Calculated properties

SnO2 [Pbcn] by DFT (r2SCAN) → CV at 50 K 6.3 J/(mol K), CV at 100 K 20.7 J/(mol K), CV at 200 K 42.6 J/(mol K), CV at 298 K 55.2 J/(mol K), CV at 600 K 68.7 J/(mol K), CV at 1000 K 72.6 J/(mol K) [experimental value: SnO2 (cassiterite, P42/mnm): heat capacity = 52.6 J/(mol K) (298.15 K)]
BaAg2SnSe4 [I222, no. 23] by r2SCAN+rVV10 → CV at 50 K 104.0 J/(mol K), CV at 100 K 156.8 J/(mol K), CV at 200 K 185.6 J/(mol K), CV at 298 K 192.8 J/(mol K), CV at 600 K 197.6 J/(mol K), CV at 1000 K 199.2 J/(mol K)
La3MoO7 [P212121, no. 19] by r2SCAN+U → CV at 50 K 44 J/(mol K), CV at 100 K 107 J/(mol K), CV at 200 K 188 J/(mol K), CV at 298 K 226 J/(mol K), CV at 600 K 260 J/(mol K), CV at 1000 K 268 J/(mol K)
SrLa2Ta2N6 [I4/mmm, no. 139] by DFT (r2SCAN) → CV at 50 K 53 J/(mol K), CV at 100 K 117 J/(mol K), CV at 200 K 187 J/(mol K), CV at 298 K 221 J/(mol K), CV at 600 K 257 J/(mol K), CV at 1000 K 267 J/(mol K)